First-principles data

r2SCAN+U predicts that normal spinel CoGa2O4 has a conventional cell volume (56 atoms) of 583.0 Å³. r²SCAN predicts that ScGe3 [Cmcm] has a conventional cell volume of 295.5 Å³, a number of atoms in the cell of 16 and a volume per atom of 18.47 Å³. r²SCAN predicts that SnSc2Te4 [I-4m2] has a conventional cell volume (14 atoms) of 437.7 Å³. r²SCAN predicts that orthorhombic Fe [Cmcm, no. 63] has a conventional cell volume (4 atoms) of 48.60 Å³.